Simulation summary

Formula  Symmetry  Theory  Result
K2Bi2O5  P1  r2SCAN meta-GGA  unit cell volume (9 atoms) 175.8 Å³; volume per atom 19.53 Å³
hexagonal tantalum selenide (Ta<sub>3</sub>Se<sub>4</sub>)  P6<sub>3</sub>/m  r2SCAN+rVV10  unit cell volume (Z = 2) 299.3 Å³; volume per atom 21.38 Å³